Computed values

Q: What does DFT-r2SCAN give for Ir2ThGdH4 (Amm2)?
A: The density is 12.35 g/cc, the energy of cohesion is 4.93 eV atom⁻¹ and the density of states at the Fermi level is 0.226 per eV per atom.

Q: What does derived from a calculation of effective masses (r²SCAN on HSE06+D3's structure, without spin-orbit coupling) give for ZrCd3Se2Cl6 (P2)?
A: The r2SCAN-calculated average conduction-band effective mass parallel to the layers is 0.27 m_0.

Q: What does DFT-PBEsol give for Zn2SeTe (P-4m2) ([001] axis strained uniaxially by +1%) (remark: without LO-TO splitting)?
A: The highest-frequency Γ mode without LO–TO splitting is 196 cm⁻¹.

Q: What does DFT-HSE06 give for Li6NI2Br (I4/m)?
A: The theoretical min. direct gap is 3.67 eV.